{"formula": "Ba2CuAu3As4", "sg": "P-4m2, no. 115", "xc": "DFT-r2SCAN", "interband contribution to ε2 at 3 eV": 11, "interband contribution to ε2 at 5 eV": 8.2}